Simulation summary

formula, symmetry, method, result
SnGeSeTe, P21/m, optB86b-vdW, volume of the unit cell 223.2 Å³; number of atoms in the cell 8
NaGaGe, P63/mmc, DFT-LDA, volume of the unit cell (6 atoms) 133.5 Å³; volume per atom 22.25 Å³
PtCu3Al4, "Im-3m, #229", EAM (force field), volume of the unit cell (Z = 2) 217.5 Å³; volume per atom 13.59 Å³
Rh3V2O10, "P42/mnm, #136", r²SCAN, volume of the unit cell 303.9 Å³; number of atoms in the cell 30
LaAgF4, "P4/mmm, #123", GGA-PBEsol, volume of the unit cell 93.94 Å³; number of atoms in the cell 6
VAl2P3O12, "C2, #5", PBE+U, volume of the unit cell 510.1 Å³; number of atoms in the cell 36
Sr3Ir5Te13, "C2/m, #12", r²SCAN, volume of the unit cell (84 atoms) 2457 Å³
SrHfSb, "I4/mmm, #139", r²SCAN, volume of the unit cell 351.5 Å³; number of atoms in the cell 12; volume per atom 29.29 Å³